Computed values

Task: estimate the r²SCAN result for SrOsRhP2 in No. 154.
Answer: E_form -0.92 eV per atom